HSE06 run on MnPtCaSi2 (space group I-4m2, No. 119) (remark: another spin order may be lower) finished: net moment per formula unit = 3.78 μB
r2SCAN run on Al4Ag8Na (space group I4/mmm, No. 139) finished: magnetic moment = 0.00 μB/formula unit
r2SCAN run on ThTb3N4 (space group Cmmm, No. 65) (remark: 4f moments left out) finished: net magnetic moment = 0.00 μB/formula unit
LDA run on TiVS2Te2 (space group P3m1) finished: magnetic moment = 0.25 μB per formula unit
r²SCAN+rVV10 run on Bi2GaO5 (space group C2/c) finished: net moment = 0.00 μB/formula unit
PBE+U run on HfMnRbF7 (space group Cmcm, No. 63) (remark: other calculations of this phase find no net moment) finished: net moment = 5.0 μB/formula unit
PBE run on TlBr (space group P-6m2) finished: magnetic moment = 0.00 μB per formula unit
r2SCAN run on GaEr2Te (space group Cmcm, No. 63) (remark: 4f moments left out) finished: magnetic moment = 0.00 μB/formula unit
r2SCAN run on Ni9ZnGa8 (space group P-31m) finished: total spin moment = 0.00 μB/formula unit
r2SCAN run on SnLa2O (space group Cmcm, No. 63) finished: magnetic moment = 0.00 μB per formula unit
r²SCAN+U run on AlFeO3 (space group R-3, No. 148) finished: magnetic moment per formula unit = 0.00 μB
PBEsol run on Co2RhIr (space group P3m1, No. 156) (remark: another spin order may be lower) finished: magnetic moment = 3.33 μB per formula unit
r2SCAN run on Pd3TiCa2Sb4 (space group P-4m2, No. 115) finished: total magnetic moment = 0.00 μB per formula unit
r2SCAN run on ScYSe3 (space group Pnma, No. 62) finished: total magnetic moment = 0.00 μB/formula unit
r2SCAN run on Ni2Mn3Si (space group Fd-3m, No. 227) finished: magnetic moment = 4.21 μB per formula unit
HSE06 run on NaInF4 (space group P2/c) finished: magnetic moment = 0.00 μB per formula unit